DFT results

- La3Fe2B2N3(100) (I4/mmm), 7.3 Å slab: GGA-PBEsol magnetic moment 0.33 Bohr magnetons per atom
- Ta4MnNi (I422): r²SCAN magnetic moment 0.23 Bohr magnetons per atom
- Zn2NiO3 (P-3m1): HSEsol (remark: the magnetic order is undecided) magnetic moment 0.00 Bohr magnetons per atom
- CaMo2O4 (I41/amd): SOGGA11 magnetic moment 0.00 Bohr magnetons per atom
- CuZn3GaS5 (P1): r²SCAN magnetic moment 0.00 Bohr magnetons per atom
- V2CoPt6 (Fmmm): r²SCAN magnetic moment 0.00 Bohr magnetons per atom
- SrSc2TiS6 (Pnma): r²SCAN magnetic moment 0.00 Bohr magnetons per atom
- Mg3Co2Sc2O8 (C2/m): HSE magnetic moment 0.00 Bohr magnetons per atom
- Ta2Ti3C2N3 (P3m1), with the lattice vectors of Ta2Mo3C2N3: r²SCAN magnetic moment 0.22 Bohr magnetons per atom
- LiMg2Sc2AsS4 (C2/m): r2SCAN+rVV10 magnetic moment 0.00 Bohr magnetons per atom
- PdPtF6 (P21/c): r²SCAN magnetic moment 0.25 Bohr magnetons per atom [experiment: PdPtF6 (phase not stated): saturation moment per atom = 0.212 μB (4.2 K)]
- ferric potassium sulfate (P-3): r2SCAN+U magnetic moment 0.00 Bohr magnetons per atom
- Ca4HfO4 (P4/nmm): r²SCAN magnetic moment 0.00 Bohr magnetons per atom
- K7LiPb8O12 (R3): r²SCAN magnetic moment 0.00 Bohr magnetons per atom
- BaLaCrTiO6 (Pmma): r2SCAN+U magnetic moment 0.00 Bohr magnetons per atom
- TaCo5 (Cmmm), ferromagnetic (100) sheets with alternating magnetization: GGA-PBEsol magnetic moment 0.00 Bohr magnetons per atom
- Rb3Cr(OH)6 (R-3c): r2SCAN+U magnetic moment 0.00 Bohr magnetons per atom
- AuIn3O6 (C2/m): HSE magnetic moment 0.00 Bohr magnetons per atom
- Co2Pd2Zn9 (I-43m): r²SCAN (remark: the magnetic order is undecided) magnetic moment 0.00 Bohr magnetons per atom
- TaFe2Co3Sb3 (Imm2): r²SCAN magnetic moment 1.00 Bohr magnetons per atom
- Fe2YO (Imma): r²SCAN magnetic moment 0.02 Bohr magnetons per atom
- La2Co2Ag (Cmmm): r²SCAN magnetic moment 0.00 Bohr magnetons per atom
- Pu2C3-type dithorium tricarbide: r²SCAN magnetic moment 0.00 Bohr magnetons per atom
- BaZrNbSe5 (P-1): r²SCAN (remark: the magnetic order is undecided) magnetic moment 0.01 Bohr magnetons per atom